Calculated properties

Within r²SCAN, orthorhombic Mn4Fe3Al (Immm) is found to have a logarithmic volume derivative of the magnetic moment of 0.87 and a modulus of hydrostatic compression of 111 GPa.
Within r²SCAN+U, monoclinic CeAsO3 (P21/c) is found to have a logarithmic volume derivative of the magnetic moment of 0.05 and a modulus of hydrostatic compression of 92.1 GPa.
Within r²SCAN, LaFeRhSi2 (I-4m2) is found to have a logarithmic volume derivative of the magnetic moment of 3.31 and a modulus of hydrostatic compression of 108 GPa.
Within r²SCAN, cubic Pd7Ag (Fm-3m) is found to have a logarithmic volume derivative of the magnetic moment of 2.53 and a modulus of hydrostatic compression of 169 GPa.